Formula; Symmetry; Case; Functional; Result
Cr-Al compound CrAl2; Pnma; (001)-oriented surface, outermost layer Al, subsurface Al and, on the other side, outermost layer Cr, subsurface Al; DFT-r2SCAN; "γ_avg 1.53 J m-2; mean tensile surface stress averaged over in-plane directions 0.9 N/m"
U4Tc7Si6; Im-3m; (111) surface, ending in 3 Si over U4Tc6 and, on the other side, ending in Tc over 3 Si; DFT-r2SCAN; "γ_avg 2.01 J m-2; mean tensile surface stress averaged over in-plane directions 1.3 N/m"
ordered Sr0.75Ca0.25SnO3; Pm; (011)-oriented surface, outermost layer O, subsurface O (out of 3 O) and Sr and, on the other side, outermost layer 2 O (out of 3 O), subsurface Ca; DFT-r2SCAN; "γ_avg 1.67 J m-2; mean tensile surface stress averaged over in-plane directions -0.4 N/m"
Ag2HgGeTe2S2; C2; (001)-oriented surface, outermost layer half a layer of Hg, subsurface Te; r2SCAN+rVV10; "γ_avg 0.39 J m-2; mean tensile surface stress averaged over in-plane directions 0.3 N/m"
tau-Co20Al3B6; -; (110)-oriented surface, outermost layer Co, subsurface 4 Co and, on the other side, outermost layer Co6Al3B2, subsurface Co; DFT-r2SCAN; "γ_avg 2.53 J m-2; mean tensile surface stress averaged over in-plane directions 1.9 N/m"
Cu4CdZnSn2S8; P-42m; (001) surface, ending in half a plane of Cu over 2 S and ZnSn and, on the other side, ending in half a plane of Cu over 2 S and CdSn; DFT-r2SCAN; "γ_avg 0.37 J m-2; mean tensile surface stress averaged over in-plane directions -0.1 N/m"
V2PdPt3; Pmm2; (010) surface, ending in VPt2 over VPdPt and, on the other side, ending in VPdPt over VPt2; DFT-r2SCAN; "γ_avg 2.61 J m-2; mean tensile surface stress averaged over in-plane directions 1.9 N/m"
YCu3O4 (yttrium copper oxide); Pm-3n; (110)-oriented surface, outermost layer CuO2, subsurface Cu and, on the other side, outermost layer Cu, subsurface YO2; DFT-r2SCAN; "γ_avg 1.10 J m-2; mean tensile surface stress averaged over in-plane directions 0.4 N/m"
Ca2Ir5B4; Fmmm; (010) surface, ending in 2 B over 4 Ir and, on the other side, ending in Ca2Ir over 2 B; DFT-r2SCAN; "γ_avg 1.85 J m-2; mean tensile surface stress averaged over in-plane directions 0.3 N/m"
Fe2CoGe; F-43m; (111) surface, ending in half a plane of Fe over Ge and, on the other side, ending in half a plane of Fe over Fe and Co; DFT-r2SCAN; "γ_avg 2.04 J m-2; mean tensile surface stress averaged over in-plane directions 2.0 N/m"
SrLa2RhO6 (strontium lanthanum rhodium oxide); P2_1/c; (001)-oriented surface, outermost layer O, subsurface O and SrRh and, on the other side, outermost layer O, subsurface 2 La; DFT-r2SCAN; "γ_avg 1.05 J m-2; mean tensile surface stress averaged over in-plane directions 0.3 N/m"
Cu2CdIn2Se5 (copper cadmium indium selenide); Cm; (100)-oriented surface, outermost layer CuSe, subsurface InSe and, on the other side, outermost layer CdSe, subsurface In; r2SCAN+rVV10; "γ_avg 0.65 J m-2; mean tensile surface stress averaged over in-plane directions -0.1 N/m"
CuGe2As3; Cc; (110)-oriented surface, outermost layer As, subsurface Ge and As and, on the other side, outermost layer Cu, subsurface As; DFT-r2SCAN; "γ_avg 0.80 J m-2; mean tensile surface stress averaged over in-plane directions 0.7 N/m"
Ho-Cu-Cd compound HoCu4Cd; F-43m; (111)-oriented surface, outermost layer 3 Cu, subsurface Cd and, on the other side, outermost layer Ho, subsurface Cu; DFT-r2SCAN; "γ_avg 1.53 J m-2; mean tensile surface stress averaged over in-plane directions 0.8 N/m"
langasite-type Sr3Ga3TaSi2O14; -; (11-20)-oriented surface, outermost layer 2 Sr, subsurface 2 O and, on the other side, outermost layer Ga, subsurface 2 O; DFT-r2SCAN; "γ_avg 1.46 J m-2; mean tensile surface stress averaged over in-plane directions -0.1 N/m"
Mg3Nb2O8; C2/m; (20-1) surface, ending in Mg2O2 over O and, on the other side, ending in O over Nb; DFT-r2SCAN; "γ_avg 1.15 J m-2; filled surface-state position with respect to the VB maximum 0.75 eV; E_CBM − E_SS (lowest unoccupied surface state) 0.32 eV; mean tensile surface stress averaged over in-plane directions 1.3 N/m"
LaPd5; P6/mmm; (10-11) surface, ending in LaPd2 over Pd and, on the other side, ending in Pd over Pd and Pd; DFT-r2SCAN; "γ_avg 1.51 J m-2; mean tensile surface stress averaged over in-plane directions 1.3 N/m"
Ag2NiCr3Se8; R-3m; (10-11) surface, ending in Cr over Ag and, on the other side, ending in Ag over 3 Se; DFT-r2SCAN; "γ_avg 0.71 J m-2; mean tensile surface stress averaged over in-plane directions 0.3 N/m"
Ba2Ir3O9; I23; (111) surface, ending in 3 O (out of BaO3) over 3 O and, on the other side, ending in Ba (out of BaO3) over 3 O; DFT-r2SCAN; "γ_avg 1.21 J m-2; mean tensile surface stress averaged over in-plane directions 0.3 N/m"
Sr2PrCu2GaO7; Ima2; (310) surface, ending in Cu over Sr and, on the other side, ending in Cu over Ga; DFT-r2SCAN; "γ_avg 1.24 J m-2; mean tensile surface stress averaged over in-plane directions -0.1 N/m"
LaBi3Mn4O12 (lanthanum bismuth manganese oxide); Pm; (100)-oriented surface, outermost layer 2 O, subsurface O and, on the other side, outermost layer 2 O, subsurface O, LaBiMn2, O, 2 O, 2 O and O; DFT-r2SCAN; "γ_avg 0.88 J m-2; mean tensile surface stress averaged over in-plane directions 1.6 N/m"
Ca2Cu3Si (calcium copper silicide); Cm; (20-1)-oriented surface, outermost layer CaCu, subsurface Cu and, on the other side, outermost layer Ca, subsurface Si; DFT-r2SCAN; "γ_avg 0.73 J m-2; mean tensile surface stress averaged over in-plane directions 0.8 N/m"
NiSi3P4; I-42m; (001)-oriented surface, outermost layer half a layer of NiSi, subsurface 2 P; DFT-r2SCAN; "γ_avg 1.08 J m-2; E_CBM − E_SS (lowest unoccupied surface state) 0.32 eV; mean tensile surface stress averaged over in-plane directions 1.8 N/m"
LiYCu2P2; P-3m1; (01-11) surface, ending in Li over Cu and, on the other side, ending in Cu over P; DFT-r2SCAN; "γ_avg 0.96 J m-2; mean tensile surface stress averaged over in-plane directions 1.3 N/m"